First-principles data

YInS₃ (P2₁/m) by r2SCAN+rVV10 → bulk/shear modulus ratio 2.50, speed of sound (longitudinal) 4.07 km s⁻¹, transverse sound velocity 2.08 km s⁻¹, average sound speed v_avg 2.33 km s⁻¹, ΘD 230 K, minimum lattice thermal conductivity 0.50 W/m·K
Y₂ScHf₃N₆ (C2/m) by r2SCAN → rigidity modulus 169 GPa, elastic modulus (E) 406 GPa, Poisson coefficient 0.20, volumetric mass density 9.37 g/cm^3, bulk modulus 228 GPa, elastic anisotropy index Aᵁ 0.04
K₂NaRhF₆ (Fm3̄m) by HSE06@PBE → theoretical bandgap 4.43 eV
ZnIrTaO₆ (P4₂nm) by r2SCAN → stiffness coefficient c11 263 GPa, stiffness coefficient c12 185 GPa, stiffness coefficient c13 164 GPa, stiffness coefficient c33 373 GPa, stiffness coefficient c44 94.4 GPa, stiffness coefficient c66 172 GPa
Cu₂ZnGeSe₂S₂ (Pmn2₁) by r2SCAN → stiffness coefficient c44 28.3 GPa, stiffness coefficient c55 27.7 GPa, stiffness coefficient c66 30.3 GPa
RbReCl₄ (Cmcm) by r2SCAN+rVV10 → 4p orbital population per Rb atom (occupied states) 6.0, VBM-referenced center of mass of the occupied Rb 4p partial DOS -9.65 eV, 5d orbital population per Re atom (occupied states) 5.2, VBM-referenced center of mass of the occupied Re 5d partial DOS -3.32 eV, 3p orbital population per Cl atom (occupied states) 5.4, VBM-referenced center of mass of the occupied Cl 3p partial DOS -2.93 eV
Sc₃CF₃ (R3̄), freestanding sheet, 2L by r2SCAN+D3(BJ)-ATM → cleaving energy 0.41 J/m²
TiRhIr2 (P4/mmm) by r2SCAN → principal component of the electric field gradient at the titanium site -0.71 ×10²¹ V/m², EFG asymmetry parameter η at the Ti site 0.00, magnitude of e²qQ/h at the Ti site 4.26 MHz, highest NQR transition frequency for Ti 0.913 MHz, principal component of the electric field gradient at the rhodium site -2.35 ×10²¹ V/m², EFG asymmetry parameter η at the Rh site 0.00
Ba₄Bi₂O (I4mm) by HSE06 → theoretical Eg (direct) 1.07 eV
Sn3O4 (P21/c), +1.5% biaxial strain in the (100) plane by r2SCAN+rVV10 → unit-cell edge length a 8.051 Å, lattice parameter b 4.919 Å, lattice parameter c 5.848 Å, volumetric mass density 6.047 g/cm^3, ⟨dNN⟩ 2.077 Å, d_min(Sn–first shell) 2.070 Å
W3Pb on amorphous HfSiO4 by r2SCAN (remark: a learned potential made the glass; this method failed a lab check: effective work function on HfO₂) → effective metal work function 4.554 eV
YIn₂N₃ (P6₃/mcm) by r2SCAN → ΔHf -0.45 eV atom⁻¹
V₂CrAl (P4/mmm) by r2SCAN (remark: The state that began with all its spins parallel has lost its moments, and lies 38 meV per spin above this order in r2SCAN, which is far less than parallel spins do in the model. So its spins don't follow the model, and none of these values can be relied on) → mean combined spin moment of each V atom and the polarization it induces 1.72 Bohr magnetons, mean combined spin moment of each Cr atom and the polarization it induces 1.43 Bohr magnetons
kieserite-type MgSeO₄·H₂O by r2SCAN (remark: without LO-TO splitting) → top zone-centre optical mode 3304 cm-1
P42/nmc HfO2(100) on R-3 MnTiO3(01-12) by r2SCAN+rVV10 with HSE06 band edges → valence band step from the substrate to the film -1.67 eV, conduction band step from the substrate to the film 1.27 eV
Ce₃As₂N₂ (C2/m) by r2SCAN → theoretical Eg (direct) 0.53 eV
amorphous Ge34As28Te38 by r2SCAN with HSE06's shift (remark: a learned potential made the glass) → refractive index n at λ = 1550 nm 4.276
RbCrTe₂O₈ (P3̄) by CHGNet 0.3.0 (machine-learned potential) → lowest ω_opt(Γ) (< 0 if imaginary) 41.61 cm-1
SrGeO₃ (P1̄), lanthanum replacing strontium, 2i site at (0.25, 0.5, 0.01), under the growth conditions most favorable for the defect by r2SCAN with HSE06 band edges (remark: further charges may be stable) → formation energy for EF in the middle of the band gap -0.82 eV
K₃Ti(O₂)₂F₃ (Cmcm) by r2SCAN → m*h,b 7.8 m0, mh* along a 11 m0, hole effective mass along the c axis 31 m0
Rb2MnU3O11 (R-3c), at 300 K by r2SCAN+U → lattice thermal conductivity κL of an individual 100 nm crystallite along the a axis 1.9 W/m·K, b-axis lattice thermal conductivity of a single 100 nm grain 1.9 W/m·K, intragranular κ_lat along the c axis (grain size 100 nm) 1.8 W/m·K
C₁₅H₁₉NO₄ (P1̄) by r2SCAN+rVV10 → distance to the convex hull 141 meV/atom, cohesive energy of the solid 4.81 eV atom⁻¹, volumetric mass density 1.45 g/cm^3
Ta₃GaC (Cmcm) by r2SCAN → unscreened Drude plasma frequency ħω_p 3.45 eV, minimum unscreened ħω_p over polarizations 2.80 eV, first (lowest) plasmon energy 20.89 eV, solar-weighted absorptance of an optically thick sample 45 %, visible transmittance T_vis at a film thickness of 10 nm 23 %, width of the hyperbolic frequency range 0.00 eV
Cr₃Mn₂N (P4₁) by r2SCAN → 3d orbital population per Cr atom (occupied states) 4.9, DOS-weighted average of E − EF over occupied Cr 3d states -2.43 eV, 3d orbital population per Mn atom (occupied states) 5.6, DOS-weighted average of E − EF over occupied Mn 3d states -3.36 eV, 2p orbital population per N atom (occupied states) 4.2, DOS-weighted average of E − EF over occupied N 2p states -5.43 eV
C₃₆H₁₆N₄O₂ (P1̄) by r2SCAN+rVV10 shifted to the HSE06 gap → ideal solar cell efficiency for a 0.5 μm thick absorber with direct absorption only 31.3 %
Ti₂Ru₃Al (P4/mmm), +2.4% isotropic strain within the (001) plane by SevenNet-l3i5 (machine-learned potential) → atomic volume 14.7 Å3/atom
PtSiP (P2₁) by r2SCAN → ΔHf -0.60 eV atom⁻¹
film of TiSi₂ (111) [Fddd] on PbTiO₃ (100) [Pm3̄m] by r2SCAN+rVV10 → shortest nearest-neighbor distance across the interface 1.69 Å, interfacial dipole 0.58 eV
TaV₄W₃ (Pmmm) by r2SCAN → Ta 5d partial density of states at the Fermi level per eV per Ta atom 0.96, V 3d partial density of states at the Fermi level per eV per V atom 1.08, W 5d partial density of states at the Fermi level per eV per W atom 0.59
SnCl₃Br (Pmn2₁), at 1.5 GPa by rVV10 → lowest ω_opt(Γ) (< 0 if imaginary) 35.82 cm-1
LiVP2Se6 (C2) by r2SCAN+rVV10 → m*h,b 1.2 m0, hole effective mass mh* at 4° from [001] 1.7 m0, valence-band hole effective mass at an angle of 4° to the reciprocal axis a* 2.0 m0
AlSbO₄ (Cmmm) by HSE06 → theoretical Eg (direct) 3.82 eV, theoretical band gap with SOC 3.82 eV, theoretical min. direct gap (incl. SOC) 3.82 eV